At the r²SCAN+SOC level, Ir1 Rh1 W2 (P4/mmm) shows a unit cell volume (Z = 1) of 59.07 Å³ and a volume per atom of 14.77 Å³.